{"formula": "orthorhombic rubidium tin trichloride", "sg": "Pnma", "xc": "r2SCAN+rVV10", "volume of the conventional unit cell (20 atoms) [Å³]": 627.6, "volume per atom [Å³]": 31.38}
{"formula": "rhombohedral In4SbAs3Si4S4", "sg": "R3m", "xc": "PET-OMat-S (machine-learned potential)", "volume of the conventional unit cell (hexagonal axes, 48 atoms) [Å³]": 1238}
{"formula": "hexagonal YAu3B2", "sg": "P6/mmm", "xc": "SevenNet-0 (machine-learned potential)", "volume of the conventional unit cell [Å³]": 97.01, "number of formula units Z": 1}
{"formula": "monoclinic ScInN2", "sg": "P2/m", "xc": "DFT (PBEsol)", "volume of the conventional unit cell [Å³]": 142.8, "number of formula units Z": 3, "volume per atom [Å³]": 11.90}
{"formula": "TiVBr2Cl2", "sg": "P2/m", "xc": "r2SCAN+U+rVV10", "volume of the conventional unit cell (6 atoms) [Å³]": 147.2, "volume per atom [Å³]": 24.53}
{"formula": "tetragonal Mg3Pt6Ga2Pb", "sg": "I4/mmm", "xc": "DFT (r2SCAN)", "volume of the conventional unit cell (48 atoms) [Å³]": 807.8}
{"formula": "tetragonal CsLiZnSe2", "sg": "I-4m2", "xc": "DFT (r2SCAN)", "volume of the conventional unit cell (10 atoms) [Å³]": 260.2}
{"formula": "sulvanite Cu3NbS4", "sg": "P-43m", "xc": "revPBE+D3", "volume of the conventional unit cell (Z = 1) [Å³]": 153.2, "volume per atom [Å³]": 19.15}